First-principles data

Ge3Sn5 [Cm, monoclinic] by PET-MAD-S 1.6 (machine-learned potential) => conventional cell volume 515.5 Å³, number of atoms in the cell 16
KNaTa2O6 [R3m] by r2SCAN meta-GGA => volume of the conventional unit cell (hexagonal axes, 30 atoms) 375.3 Å³, volume per atom 12.51 Å³
Cr3Ga2Mo3 [R32, rhombohedral] by r2SCAN meta-GGA => unit cell volume (hexagonal axes, 24 atoms) 331.9 Å³
PbSnTe2 [P4/mmm, tetragonal] by GGA-PBEsol => volume of the unit cell 129.1 Å³, number of formula units Z 1
CoFe2Ru [P4/mmm, tetragonal] by MACE-MPA-0 (machine-learned potential) => unit cell volume (4 atoms) 49.31 Å³
Ti2CoNi [I4/mmm] by r2SCAN meta-GGA => unit cell volume (Z = 4) 210.6 Å³, volume per atom 13.16 Å³
Se5Sr2TeZr2 [Amm2, orthorhombic] by GGA-PBE => volume of the conventional unit cell (20 atoms) 603.8 Å³
Ca3Mg6Sb2PAs3 [P31m] by HSE06 hybrid DFT => unit cell volume (Z = 1) 370.5 Å³